{"compound": "Cd6S5Se", "space_group": "C2/m", "method": "LDA", "unit cell volume (24 atoms) [Å³]": 477.5}
{"compound": "rhombohedral ZnPd2NiSc4", "space_group": "R-3m", "method": "HISS+SOC", "unit cell volume (hexagonal axes, Z = 3) [Å³]": 423.7}
{"compound": "orthorhombic HgAt2", "space_group": "Cmc2_1", "method": "LDA", "unit cell volume [Å³]": 442.7, "number of formula units Z": 4, "volume per atom [Å³]": 36.89}
{"compound": "Cu2NiSiTe4", "space_group": "I-42m", "method": "HSE06", "unit cell volume (16 atoms) [Å³]": 414.4}